Computed values

crystal  symmetry  functional  result
Mg6CoMnO8  P4/mmm  r²SCAN+U  vibrational Helmholtz free energy at 50 K 68 meV atom⁻¹; vibrational Helmholtz free energy at 100 K 67 meV atom⁻¹; vibrational Helmholtz free energy at 200 K 62 meV atom⁻¹; vibrational Helmholtz free energy at 298 K 49 meV atom⁻¹; vibrational Helmholtz free energy at 600 K -25 meV atom⁻¹; vibrational Helmholtz free energy at 1000 K -179 meV atom⁻¹
Bi4MnS7  C2/m  r²SCAN  vibrational Helmholtz free energy at 50 K 26 meV atom⁻¹; vibrational Helmholtz free energy at 100 K 20 meV atom⁻¹; vibrational Helmholtz free energy at 200 K -4 meV atom⁻¹; vibrational Helmholtz free energy at 298 K -40 meV atom⁻¹; vibrational Helmholtz free energy at 600 K -192 meV atom⁻¹; vibrational Helmholtz free energy at 1000 K -453 meV atom⁻¹
PtCu₄O₅  P2/m  r²SCAN  vibrational Helmholtz free energy at 50 K 62 meV atom⁻¹; vibrational Helmholtz free energy at 100 K 61 meV atom⁻¹; vibrational Helmholtz free energy at 200 K 51 meV atom⁻¹; vibrational Helmholtz free energy at 298 K 33 meV atom⁻¹; vibrational Helmholtz free energy at 600 K -57 meV atom⁻¹; vibrational Helmholtz free energy at 1000 K -233 meV atom⁻¹
AlNb₄C₃  P6₃/mmc  r²SCAN  vibrational Helmholtz free energy at 50 K 67 meV atom⁻¹; vibrational Helmholtz free energy at 100 K 66 meV atom⁻¹; vibrational Helmholtz free energy at 200 K 57 meV atom⁻¹; vibrational Helmholtz free energy at 298 K 42 meV atom⁻¹; vibrational Helmholtz free energy at 600 K -42 meV atom⁻¹; vibrational Helmholtz free energy at 1000 K -209 meV atom⁻¹
RhNa₃H₆  Pnma  r²SCAN  vibrational Helmholtz free energy at 50 K 129 meV atom⁻¹; vibrational Helmholtz free energy at 100 K 127 meV atom⁻¹; vibrational Helmholtz free energy at 200 K 118 meV atom⁻¹; vibrational Helmholtz free energy at 298 K 104 meV atom⁻¹; vibrational Helmholtz free energy at 600 K 32 meV atom⁻¹; vibrational Helmholtz free energy at 1000 K -108 meV atom⁻¹
InHf₂P₃O₁₂  R-3c  r²SCAN  vibrational Helmholtz free energy at 50 K 86 meV atom⁻¹; vibrational Helmholtz free energy at 100 K 83 meV atom⁻¹; vibrational Helmholtz free energy at 200 K 72 meV atom⁻¹; vibrational Helmholtz free energy at 298 K 54 meV atom⁻¹; vibrational Helmholtz free energy at 600 K -33 meV atom⁻¹; vibrational Helmholtz free energy at 1000 K -200 meV atom⁻¹
BiTi₂  I4/mmm  r²SCAN  vibrational Helmholtz free energy at 50 K 28 meV atom⁻¹; vibrational Helmholtz free energy at 100 K 23 meV atom⁻¹; vibrational Helmholtz free energy at 298 K -30 meV atom⁻¹; vibrational Helmholtz free energy at 600 K -171 meV atom⁻¹; vibrational Helmholtz free energy at 1000 K -418 meV atom⁻¹
NbBaSbO₆  P-31c  r²SCAN  vibrational Helmholtz free energy at 50 K 65 meV atom⁻¹; vibrational Helmholtz free energy at 100 K 63 meV atom⁻¹; vibrational Helmholtz free energy at 200 K 51 meV atom⁻¹; vibrational Helmholtz free energy at 298 K 32 meV atom⁻¹; vibrational Helmholtz free energy at 600 K -61 meV atom⁻¹; vibrational Helmholtz free energy at 1000 K -241 meV atom⁻¹
Zn₄O₃S  I-42m  r²SCAN  vibrational Helmholtz free energy at 50 K 53 meV atom⁻¹; vibrational Helmholtz free energy at 100 K 50 meV atom⁻¹; vibrational Helmholtz free energy at 200 K 38 meV atom⁻¹; vibrational Helmholtz free energy at 298 K 18 meV atom⁻¹; vibrational Helmholtz free energy at 600 K -85 meV atom⁻¹; vibrational Helmholtz free energy at 1000 K -277 meV atom⁻¹
AlPO₄·2H₂O  P2₁/c  r²SCAN  vibrational Helmholtz free energy at 50 K 168 meV atom⁻¹; vibrational Helmholtz free energy at 100 K 168 meV atom⁻¹; vibrational Helmholtz free energy at 200 K 163 meV atom⁻¹; vibrational Helmholtz free energy at 298 K 154 meV atom⁻¹; vibrational Helmholtz free energy at 600 K 102 meV atom⁻¹; vibrational Helmholtz free energy at 1000 K -11 meV atom⁻¹
MnCa₂GeO₆  P2₁/c  r²SCAN+U  vibrational Helmholtz free energy at 50 K 68 meV atom⁻¹; vibrational Helmholtz free energy at 100 K 67 meV atom⁻¹; vibrational Helmholtz free energy at 200 K 60 meV atom⁻¹; vibrational Helmholtz free energy at 298 K 46 meV atom⁻¹; vibrational Helmholtz free energy at 600 K -32 meV atom⁻¹; vibrational Helmholtz free energy at 1000 K -193 meV atom⁻¹
CuInW2O8  C2/c  r²SCAN  vibrational Helmholtz free energy at 50 K 68 meV atom⁻¹; vibrational Helmholtz free energy at 100 K 66 meV atom⁻¹; vibrational Helmholtz free energy at 200 K 56 meV atom⁻¹; vibrational Helmholtz free energy at 298 K 38 meV atom⁻¹; vibrational Helmholtz free energy at 600 K -51 meV atom⁻¹; vibrational Helmholtz free energy at 1000 K -224 meV atom⁻¹
Bi2Mo3O12  P21/c  r²SCAN  vibrational Helmholtz free energy at 50 K 67 meV atom⁻¹; vibrational Helmholtz free energy at 100 K 64 meV atom⁻¹; vibrational Helmholtz free energy at 200 K 52 meV atom⁻¹; vibrational Helmholtz free energy at 298 K 32 meV atom⁻¹; vibrational Helmholtz free energy at 600 K -64 meV atom⁻¹; vibrational Helmholtz free energy at 1000 K -246 meV atom⁻¹
Ga₂Cs₂As₂O  C2/m  r²SCAN+rVV10  vibrational Helmholtz free energy at 50 K 29 meV atom⁻¹; vibrational Helmholtz free energy at 100 K 23 meV atom⁻¹; vibrational Helmholtz free energy at 200 K 0.0 meV atom⁻¹; vibrational Helmholtz free energy at 298 K -35 meV atom⁻¹; vibrational Helmholtz free energy at 600 K -183 meV atom⁻¹; vibrational Helmholtz free energy at 1000 K -439 meV atom⁻¹
VTi₂C₂  C2/m  r²SCAN  vibrational Helmholtz free energy at 50 K 76 meV atom⁻¹; vibrational Helmholtz free energy at 100 K 75 meV atom⁻¹; vibrational Helmholtz free energy at 200 K 70 meV atom⁻¹; vibrational Helmholtz free energy at 298 K 58 meV atom⁻¹; vibrational Helmholtz free energy at 600 K -14 meV atom⁻¹; vibrational Helmholtz free energy at 1000 K -162 meV atom⁻¹
MgPbO₃  R3c  r²SCAN  vibrational Helmholtz free energy at 50 K 63 meV atom⁻¹; vibrational Helmholtz free energy at 100 K 61 meV atom⁻¹; vibrational Helmholtz free energy at 200 K 53 meV atom⁻¹; vibrational Helmholtz free energy at 298 K 36 meV atom⁻¹; vibrational Helmholtz free energy at 600 K -50 meV atom⁻¹; vibrational Helmholtz free energy at 1000 K -221 meV atom⁻¹